{"formula": "Ti2Ga", "sg": "P63/mmc", "xc": "PBE0", "conventional cell volume (Z = 2) [Å³]": 97.08, "volume per atom [Å³]": 16.18}
{"formula": "ordered AlIn0.5Ga0.5O3", "sg": "#146", "xc": "PET-OMAD-S+D3(BJ) (machine-learned potential)", "unit cell volume (hexagonal axes, 30 atoms) [Å³]": 286.7, "volume per atom [Å³]": 9.555}
{"formula": "La2OF4", "sg": "#9", "xc": "r2SCAN meta-GGA", "cell volume (Z = 4) [Å³]": 388.1}
{"formula": "Ca2ThS4", "sg": "#65", "xc": "SevenNet-0 (machine-learned potential)", "volume of the conventional unit cell [Å³]": 385.8, "number of formula units Z": 2, "volume per atom [Å³]": 27.56}
{"formula": "Gd3ScC", "sg": "#221", "xc": "DFT (PBEsol)", "conventional cell volume (5 atoms) [Å³]": 123.1}
{"formula": "zinc-blende AlP", "sg": "#216", "xc": "revPBE+D3", "unit cell volume [Å³]": 163.6, "number of formula units Z": 4, "volume per atom [Å³]": 20.45}
{"formula": "Cd5HgTe6", "sg": "#157", "xc": "Stillinger-Weber (force field)", "unit cell volume [Å³]": 407.2, "number of atoms in the cell": 12}
{"formula": "V3MnSe8", "sg": "#166", "xc": "rev-vdW-DF2", "remark": "not the ground state", "unit cell volume (hexagonal axes) [Å³]": 735.3, "number of formula units Z": 3, "volume per atom [Å³]": 20.43}
{"formula": "KRh2AsTe", "sg": "P4/nmm", "xc": "r2SCAN meta-GGA", "unit cell volume (Z = 2) [Å³]": 233.3, "volume per atom [Å³]": 23.33}
{"formula": "perovskite-type Sc3BIn", "xc": "DFT (PBEsol)", "unit cell volume (Z = 1) [Å³]": 99.45, "volume per atom [Å³]": 19.89}
{"formula": "B2 AlY", "xc": "r2SCAN meta-GGA", "cell volume [Å³]": 46.73, "number of formula units Z": 1}
{"formula": "TmBO3", "sg": "Ama2", "xc": "r2SCAN meta-GGA", "volume of the unit cell (Z = 4) [Å³]": 226.2}
{"formula": "Cs2TlCl3", "sg": "#71", "xc": "PET-OMAD-S+D3(BJ) (machine-learned potential)", "unit cell volume [Å³]": 427.7, "number of formula units Z": 2}
{"formula": "Sc3Pd5In", "sg": "P63/mcm", "xc": "r2SCAN meta-GGA", "volume of the conventional unit cell [Å³]": 312.5, "number of formula units Z": 2}
{"formula": "Sn3SiGe4", "sg": "P-43m", "xc": "DFT (PBE)", "volume of the unit cell (8 atoms) [Å³]": 222.1}
{"formula": "CaNiO2", "sg": "#123", "xc": "DFT (PBEsol)", "volume of the unit cell (Z = 1) [Å³]": 44.56, "volume per atom [Å³]": 11.14}
{"formula": "CdZnSe2", "sg": "P3m1", "xc": "DFT (PBE)", "volume of the conventional unit cell [Å³]": 105.9, "number of formula units Z": 1, "volume per atom [Å³]": 26.48}
{"formula": "Au6Sn5", "sg": "C2/c", "xc": "PET-OMat-S (machine-learned potential)", "volume of the unit cell [Å³]": 1028, "number of formula units Z": 4, "volume per atom [Å³]": 23.36}
{"formula": "Th2HgTe", "sg": "#225", "xc": "r2SCAN+rVV10", "volume of the unit cell [Å³]": 448.5, "number of formula units Z": 4, "volume per atom [Å³]": 28.03}
{"formula": "Ga2GeS", "sg": "#122", "xc": "HSE06 hybrid DFT", "unit cell volume [Å³]": 356.6, "number of atoms in the cell": 16}
{"formula": "PtCuAl", "sg": "F-43m", "xc": "DFT (PBEsol)", "cell volume V (Z = 4) [Å³]": 194.7}
{"formula": "Cd5ZnTe2S2Se2", "sg": "#8", "xc": "HSE06 hybrid DFT", "conventional cell volume [Å³]": 687.6, "number of atoms in the cell": 24, "volume per atom [Å³]": 28.65}
{"formula": "Cu2CdSiSeSTe2", "sg": "#1", "xc": "DFT (PBEsol)", "volume of the unit cell [Å³]": 188.2, "number of atoms in the cell": 8, "volume per atom [Å³]": 23.52}
{"formula": "Zn2Sn2Se3Te3", "sg": "Cm", "xc": "PBE+D3(BJ)", "cell volume [Å³]": 558.8, "number of formula units Z": 2}
{"formula": "TlBi", "sg": "#11", "xc": "r2SCAN+rVV10", "unit cell volume (Z = 2) [Å³]": 123.9}
{"formula": "YSc2In3N6", "sg": "P3m1", "xc": "r2SCAN meta-GGA", "cell volume [Å³]": 150.3, "number of formula units Z": 1, "volume per atom [Å³]": 12.53}
{"formula": "BC8 C", "xc": "DFT (PBEsol)", "unit-cell volume (16 atoms) [Å³]": 88.14}
{"formula": "SrYCuS3", "sg": "#62", "xc": "r2SCAN meta-GGA", "unit-cell volume [Å³]": 524.2, "number of formula units Z": 4}
{"formula": "Al3BN4", "sg": "#160", "xc": "r2SCAN+rVV10", "cell volume V (hexagonal axes, Z = 3) [Å³]": 223.5}
{"formula": "SnCuO2", "sg": "P4mm", "xc": "DFT-LDA", "volume of the conventional unit cell (Z = 1) [Å³]": 59.22}
{"formula": "BaAg2GeS4", "sg": "#121", "xc": "PET-OMat-S+D3(BJ) (machine-learned potential)", "volume of the unit cell [Å³]": 369.9, "number of formula units Z": 2}
{"formula": "NaLa(CO3)2", "sg": "Pmc21", "xc": "r2SCAN+rVV10", "volume of the unit cell (Z = 2) [Å³]": 235.6}